DFT results

Q: What does r²SCAN give for ordered RhGe0.5Si0.5 in P2_1/m?
A: The volume of the conventional unit cell is 114.9 Å³ and the number of atoms in the cell is 8.

Q: What does GGA-PBEsol give for K2PtF4Cl2 in I4/mmm?
A: The volume of the conventional unit cell is 346.8 Å³, the number of atoms in the cell is 18 and the volume per atom is 19.27 Å³.

Task: estimate the r²SCAN result for cubic LaAlO3 in Pm-3m.
Answer: volume of the conventional unit cell 54.30 Å³ and number of formula units Z 1

Q: What does r2SCANh give for La24LuIn7O48 in Cm?
A: The volume of the conventional unit cell is 2624 Å³ and the number of formula units Z is 2.

Task: estimate the vdW-DF-C09 result for Bi2GeN2O2 in P-3m1.
Answer: volume of the conventional unit cell (7 atoms) 123.2 Å³ and volume per atom 17.59 Å³

Q: What does r²SCAN give for HgZr2TiS6 in P3m1?
A: The volume of the conventional unit cell (10 atoms) is 239.2 Å³.

Task: estimate the r²SCAN result for tetragonal perovskite LiLaTi2O6.
Answer: volume of the conventional unit cell (10 atoms) 116.2 Å³

Q: What does r²SCAN give for Hf2TaNiSi4 in Pmm2?
A: The volume of the conventional unit cell (Z = 1) is 123.8 Å³.

Q: What does BEEF-vdW give for AuIn2 in Fm-3m?
A: The volume of the conventional unit cell is 316.0 Å³ and the number of formula units Z is 4.

Q: What does BLYP give for TiTaCo5Pt in Pmm2?
A: The volume of the conventional unit cell (Z = 1) is 102.8 Å³.

Task: estimate the r2SCAN+U result for NaV3O7 in C2.
Answer: volume of the conventional unit cell (Z = 2) 278.1 Å³

Q: What does GGA-PBEsol give for MgTe2 in Pnnm?
A: The volume of the conventional unit cell (Z = 2) is 177.7 Å³.